Computed values

Within r²SCAN shifted to the HSE06 gap, Pu2SeF4 [#166] is found to have a refractive index at long wavelengths of 2.07, an electronic permittivity of 4.29, a refractive index at 589 nm of 2.17, a birefringence at long wavelengths of 0.027, a birefringence at 589 nm of 0.029 and an onset of direct absorption at 1 per μm of 2.33 eV. Within r2SCAN, NbCsB2O6 [#31] is found to have an elastic constant (C44) of 7.1 GPa, an elastic constant (C55) of 86.8 GPa and an elastic constant (C66) of 10.0 GPa. Within r2SCAN, the (101) surface of KFeO2 [I-42d] (remark: may be polar) is found to have a surface energy of 0.86 J/m². Sn2Tl2S5 [#15] was studied in r²SCAN+rVV10, where its field gradient Vzz (Tl) equals -9.60 ×10²¹ V/m², its field gradient's asymmetry (Tl) equals 0.75, its field gradient Vzz (Sn) equals -4.92 ×10²¹ V/m² and its field gradient's asymmetry (Sn) equals 0.37. Within r2SCAN, In3PdCa3Ge2 [#189] is found to have a wavelength (dip in reflectance) of 410 nm and a reflectance (dip in reflectance) of 47 %. V3SeCl7 [#8] was studied in HSE06, where its calculated band gap equals 2.29 eV. NiCu [P4/nmm] was studied in r2SCAN, where its quadrupole coupling size (Cu) equals 0.482 MHz and its highest NQR line (Cu) equals 0.241 MHz. A Mg dopant on an Y site in Y3LuO6 [#5] (multiplicity 4, Wyckoff letter c, fractional position 0.0, 0.28, 0.25) was studied in r²SCAN with HSE06 band edges, where its unpaired electrons (charge +1) equals 0.00, its unpaired electrons (charge 0) equals 1 and its unpaired electrons (charge -1) equals 0.00. Ga4Ta3Hf2 [#14] was studied in r2SCAN, where its states at the Fermi level per eV per atom of its element (Hf 5d) equals 0.67, its states at the Fermi level per eV per atom of its element (Ta 5d) equals 0.77, its states at the Fermi level per eV per atom of its element (Ga 4s) equals 0.009 and its states at the Fermi level per eV per atom of its element (Ga 4p) equals 0.12. Within r²SCAN+rVV10, CaB2Se6 [#64] is found to have an electron mass (along c) of 0.97 m_e, an electron mass (along a) of 1.3 m_e and an electron mass (along b) of 1.6 m_e. ZrHfS4 [#10] (-2% [010] uniaxial strain) was studied in CAM-B3LYP, where its calculated smallest direct gap equals 4.308 eV. Within r2SCAN, the MoFeCsO5(0 0 1) surface [#4] is found to have a surface ionization energy of 5.76 eV. Within HSE06+D3, GeIBr [#164] is found to have a calculated least direct gap of 2.82 eV, a calculated band gap with spin-orbit coupling of 2.68 eV, a density of 4.93 g/cm³ and an energy above competing phases of 11 meV/atom. zinc silicate [#227] was studied in r2SCAN, where its static dielectric constant equals 11.4. In experiments on Zn2SiO4 (willemite, R-3), the static permittivity is 6.6 (ceramic, millimetre-wave frequency). Sn3TiO8 [#71] was studied in r2SCAN, where its mean linear thermal expansion (1000 K) equals 6.2 ppm/K and its mean linear thermal expansion (1300 K) equals 6.3 ppm/K. cesium tetrabromomanganate(II) [#134] was studied in r2SCAN, where its density equals 3.76 g/cm³ and its cohesive energy equals 3.10 eV/atom. Experiment gives Cs2MnBr4 (orthorhombic, Pnma) a density of 3.92 g/cm³ (X-ray density). In3AsSe6 [P-1] was studied in r²SCAN+rVV10, where its binding energy of a hydrogen-like acceptor equals 52.6 meV, its orbital radius of a hydrogen-like acceptor equals 8.0 Å, its binding energy of a hydrogen-like donor equals 17.2 meV, its orbital radius of a hydrogen-like donor equals 25.7 Å and its static permittivity that screens a point charge equals 16.3. NpSr2Cs2O6 [#12] was studied in r²SCAN+U, where its net magnetic moment equals 0.09 μB per atom. Bi2CaO6 [#162] was studied in r2SCAN, where its vibrational free energy (50 K) equals 60 meV/atom, its vibrational free energy (100 K) equals 58 meV/atom, its vibrational free energy (200 K) equals 47 meV/atom, its vibrational free energy (298 K) equals 29 meV/atom, its vibrational free energy (600 K) equals -66 meV/atom and its vibrational free energy (1000 K) equals -247 meV/atom. Within r2SCAN, Cr6YGe6 [#38] is found to have a nearest neighbours (Ge–Ge) of 2.53 Å, a nearest neighbours (Cr–Cr) of 2.56 Å, a nearest neighbours (Cr–Ge) of 2.57 Å and a nearest neighbours (Y–Ge) of 2.88 Å. Within r2SCAN, Al3IrLa [#107] is found to have a volume of 20.2 Å³ per atom. AgCaSb [#62] was studied in r2SCAN, where its highest phonon frequency equals 211 cm-1, its mean phonon frequency equals 114 cm-1, its Debye temperature of the mean phonon frequency equals 218 K, its widest phonon gap equals 0 cm-1, its zero point energy equals 21.1 meV/atom and its isochoric specific heat at 298 K equals 0.269 J/(g K). Mg4Ba4AsP3O2 [#38] (under biaxial strain of -3% in the (010) plane) was studied in PBEsol, where its calculated band gap equals 0.00 eV. Al4Co4La3 [#217] was studied in r2SCAN, where its density equals 5.94 g/cm³.